{"formula": "lithium cobalt arsenate (LiCoAsO₄)", "sg": "Pnma, #62", "case": "at 300 K", "xc": "r²SCAN+U", "cubic forces at classical thermal displacements percent of harmonic": 16, "four phonon percent of heat carrying phonons scattering": 15, "tunnelling percent of conductivity": 22}